First-principles data

| formula | case | functional | mean lattice thermal conductivity at 300 K [W/(m K)] | lattice thermal conductivity across the c axis at 300 K [W/(m K)] | lattice thermal conductivity along the c axis at 300 K [W/(m K)] | mean lattice thermal conductivity at 300 K with a single isotope of each element [W/(m K)] | experimental value |
|---|---|---|---|---|---|---|---|
| roquesite (copper indium disulfide) | at 1.5 GPa | PET-MAD-S 1.6 (machine-learned potential) | 6.577 | 6.270 | 7.192 | 6.598 | CuInS2 (chalcopyrite, I-42d) at ambient pressure: thermal conductivity = 0.037 W/(cm K) |